{"compound": "CrP2O7", "space_group": "P21", "method": "r2SCAN+rVV10", "total spin moment [μB per formula unit]": 2.0}